r2SCAN meta-GGA run on titanium tin nitride (Ti6Sn2N) in Fm-3m finished: plasma frequency = 1.93 eV, rms Fermi velocity = 2.29 ×10⁵ m/s, resistivity times mean free path = 32.7 ×10⁻¹⁶ Ω m²